Computed values

compound	space group	functional	result
orthorhombic OsCl4	Cmmm	r2SCAN+rVV10	mean on site force constant (Os) 346 N/m; mean on site force constant (Cl) 119 N/m
Zr(HPO3)2	P-3	r2SCAN+rVV10	mean on site force constant (Zr) 397 N/m; mean on site force constant (H) 163 N/m; mean on site force constant (P) 977 N/m; mean on site force constant (O) 349 N/m
hexagonal SnCoZr	P-62m	r2SCAN	mean on site force constant (Zr) 144 N/m; mean on site force constant (Co) 128 N/m; mean on site force constant (Sn) 175 N/m
orthorhombic MgGeO3	Pbca	r2SCAN	mean on site force constant (Mg) 165 N/m; mean on site force constant (Ge) 597 N/m; mean on site force constant (O) 277 N/m
triclinic TiMgO3	P-1	r2SCAN	mean on site force constant (Mg) 185 N/m; mean on site force constant (Ti) 510 N/m; mean on site force constant (O) 237 N/m
rhombohedral YRbO2	R-3m	r2SCAN	mean on site force constant (Rb) 53 N/m; mean on site force constant (Y) 225 N/m; mean on site force constant (O) 123 N/m
monoclinic CuY2P2O	C2/m	r2SCAN	mean on site force constant (Y) 162 N/m; mean on site force constant (Cu) 82 N/m; mean on site force constant (P) 142 N/m; mean on site force constant (O) 160 N/m
cubic CuLi2Sb	F-43m	r2SCAN	mean on site force constant (Li) 40 N/m; mean on site force constant (Cu) 47 N/m; mean on site force constant (Sb) 114 N/m
rhombohedral BeTe	R-3m	r2SCAN+rVV10	mean on site force constant (Be) 90 N/m; mean on site force constant (Te) 126 N/m
orthorhombic CuLaO3	Pbcm	r2SCAN	mean on site force constant (La) 179 N/m; mean on site force constant (Cu) 392 N/m; mean on site force constant (O) 182 N/m
CsFe2Se3	Cmcm	r2SCAN+rVV10	mean on site force constant (Cs) 27 N/m; mean on site force constant (Fe) 164 N/m; mean on site force constant (Se) 117 N/m
rhombohedral DyTlS2	R-3m	r2SCAN+rVV10	mean on site force constant (Tl) 27 N/m; mean on site force constant (Dy) 136 N/m; mean on site force constant (S) 93 N/m
orthorhombic AuCsTe	Pmma	r2SCAN+rVV10	mean on site force constant (Cs) 24 N/m; mean on site force constant (Au) 95 N/m; mean on site force constant (Te) 99 N/m
monoclinic VAlO4	C2/m	r2SCAN	mean on site force constant (Al) 315 N/m; mean on site force constant (V) 630 N/m; mean on site force constant (O) 281 N/m
monoclinic CuHo2B4O10	P21/c	r2SCAN	mean on site force constant (Ho) 260 N/m; mean on site force constant (Cu) 226 N/m; mean on site force constant (B) 472 N/m; mean on site force constant (O) 345 N/m
alpha-Zn3P2	P42/nmc	r2SCAN	mean on site force constant (Zn) 85 N/m; mean on site force constant (P) 152 N/m
KFe3(SeO4)2(OH)6	R-3m	r2SCAN+U	mean on site force constant (K) 42 N/m; mean on site force constant (Fe) 265 N/m; mean on site force constant (H) 264 N/m; mean on site force constant (Se) 929 N/m; mean on site force constant (O) 316 N/m
half-Heusler BiMgLi	F-43m	r2SCAN+rVV10	mean on site force constant (Li) 28 N/m; mean on site force constant (Mg) 63 N/m; mean on site force constant (Bi) 89 N/m
tetragonal AlGaZnTe4	I-4	r2SCAN+rVV10	mean on site force constant (Zn) 83 N/m; mean on site force constant (Ga) 127 N/m; mean on site force constant (Al) 137 N/m; mean on site force constant (Te) 114 N/m
CaZn5	P6/mmm	r2SCAN	mean on site force constant (Ca) 70 N/m; mean on site force constant (Zn) 78 N/m
rhombohedral Ta4K2O11	R-3c	r2SCAN	mean on site force constant (K) 65 N/m; mean on site force constant (Ta) 474 N/m; mean on site force constant (O) 236 N/m
LaYV2O8	I-4m2	r2SCAN	mean on site force constant (La) 227 N/m; mean on site force constant (Y) 167 N/m; mean on site force constant (V) 807 N/m; mean on site force constant (O) 233 N/m
orthorhombic SnHgCu2Se2S2	Fmm2	r2SCAN	mean on site force constant (Cu) 57 N/m; mean on site force constant (Hg) 63 N/m; mean on site force constant (Sn) 181 N/m; mean on site force constant (Se) 124 N/m; mean on site force constant (S) 124 N/m
cubic RhSbSe	P213	r2SCAN	mean on site force constant (Rh) 223 N/m; mean on site force constant (Sb) 196 N/m; mean on site force constant (Se) 162 N/m
KCdSb	P4/nmm	r2SCAN+rVV10	mean on site force constant (K) 29 N/m; mean on site force constant (Cd) 55 N/m; mean on site force constant (Sb) 74 N/m
orthorhombic SnSrO3	Pnma	r2SCAN	mean on site force constant (Sr) 114 N/m; mean on site force constant (Sn) 428 N/m; mean on site force constant (O) 183 N/m
tetragonal Ca2Sr2P2O	I4/mmm	r2SCAN	mean on site force constant (Sr) 67 N/m; mean on site force constant (Ca) 118 N/m; mean on site force constant (P) 76 N/m; mean on site force constant (O) 131 N/m
MgZn4S5	P3m1	r2SCAN	mean on site force constant (Mg) 132 N/m; mean on site force constant (Zn) 108 N/m; mean on site force constant (S) 147 N/m
monoclinic Ca2SrBaTe4	P2/m	r2SCAN+rVV10	mean on site force constant (Ba) 75 N/m; mean on site force constant (Sr) 59 N/m; mean on site force constant (Ca) 57 N/m; mean on site force constant (Te) 67 N/m
monoclinic AuSrO2	C2/m	r2SCAN	mean on site force constant (Sr) 99 N/m; mean on site force constant (Au) 308 N/m; mean on site force constant (O) 167 N/m
perovskite CuSeO3	Pnma	r2SCAN	mean on site force constant (Cu) 180 N/m; mean on site force constant (Se) 497 N/m; mean on site force constant (O) 222 N/m
monoclinic VO4Se	P21/c	r2SCAN+U	mean on site force constant (V) 483 N/m; mean on site force constant (Se) 506 N/m; mean on site force constant (O) 250 N/m